First-principles data

* Sr6P3N (#148), holes: r2SCAN + SOC (remark: The undoped crystal's own electrons and holes change the coefficient by 10 μV/K or more up to 10¹⁸ per cm³ at 900 K, and the second set's often at heavier doping and lower temperature too. Those values hang on the gap, and on giving electrons and holes the same relaxation time. r2SCAN usually makes a gap too narrow; The holes are so heavy that they may hop rather than move in bands, which the calculation assumes) Seebeck coefficient at room temperature and a carrier concentration of 1e+18 cm⁻³ 686 μV K⁻¹, Seebeck coefficient at room temperature and a carrier concentration of 1e+19 cm⁻³ 488 μV K⁻¹, Seebeck coefficient at room temperature and a carrier concentration of 1e+20 cm⁻³ 289 μV K⁻¹, Seebeck coefficient at room temperature and a carrier concentration of 1e+21 cm⁻³ 80 μV K⁻¹
* ordered Ga0.5Al0.5P (#160), n-type conduction: r2SCAN + SOC Seebeck coefficient at room temperature and a carrier concentration of 1e+18 cm⁻³ -510 μV K⁻¹, Seebeck coefficient at room temperature and a carrier concentration of 1e+19 cm⁻³ -313 μV K⁻¹, Seebeck coefficient at room temperature and a carrier concentration of 1e+20 cm⁻³ -130 μV K⁻¹, Seebeck coefficient at room temperature and a carrier concentration of 1e+21 cm⁻³ -43 μV K⁻¹
* 2H-YCuO2, holes: r2SCAN + SOC Seebeck coefficient at room temperature and a carrier concentration of 1e+18 cm⁻³ 817 μV K⁻¹, Seebeck coefficient at room temperature and a carrier concentration of 1e+19 cm⁻³ 618 μV K⁻¹, Seebeck coefficient at room temperature and a carrier concentration of 1e+20 cm⁻³ 421 μV K⁻¹, Seebeck coefficient at room temperature and a carrier concentration of 1e+21 cm⁻³ 225 μV K⁻¹
* CoSc7Br12 (#148), n-type conduction: HSE06 + SOC (remark: The electrons are so heavy that they may hop rather than move in bands, which the calculation assumes) Seebeck coefficient at room temperature and a carrier concentration of 1e+18 cm⁻³ -712 μV K⁻¹, Seebeck coefficient at room temperature and a carrier concentration of 1e+19 cm⁻³ -514 μV K⁻¹, Seebeck coefficient at room temperature and a carrier concentration of 1e+20 cm⁻³ -314 μV K⁻¹, Seebeck coefficient at room temperature and a carrier concentration of 1e+21 cm⁻³ -101 μV K⁻¹
* MoNiP2 (#194), n-type conduction: HSE06 + SOC Seebeck coefficient at room temperature and a carrier concentration of 1e+18 cm⁻³ 1 μV K⁻¹
* Bi10Mo3O24 (C2), holes: HSE06 + SOC (remark: The holes are so heavy that they may hop rather than move in bands, which the calculation assumes) Seebeck coefficient at room temperature and a carrier concentration of 1e+18 cm⁻³ 734 μV K⁻¹, Seebeck coefficient at room temperature and a carrier concentration of 1e+19 cm⁻³ 535 μV K⁻¹, Seebeck coefficient at room temperature and a carrier concentration of 1e+20 cm⁻³ 336 μV K⁻¹, Seebeck coefficient at room temperature and a carrier concentration of 1e+21 cm⁻³ 135 μV K⁻¹
* Cs4Mg3H10 (#64), n-type conduction: r2SCAN + SOC Seebeck coefficient at room temperature and a carrier concentration of 1e+18 cm⁻³ -486 μV K⁻¹, Seebeck coefficient at room temperature and a carrier concentration of 1e+19 cm⁻³ -291 μV K⁻¹, Seebeck coefficient at room temperature and a carrier concentration of 1e+20 cm⁻³ -122 μV K⁻¹
* CaBi2O4 (#74), holes: r2SCAN + SOC Seebeck coefficient at room temperature and a carrier concentration of 1e+18 cm⁻³ 626 μV K⁻¹, Seebeck coefficient at room temperature and a carrier concentration of 1e+19 cm⁻³ 428 μV K⁻¹, Seebeck coefficient at room temperature and a carrier concentration of 1e+20 cm⁻³ 236 μV K⁻¹, Seebeck coefficient at room temperature and a carrier concentration of 1e+21 cm⁻³ 77 μV K⁻¹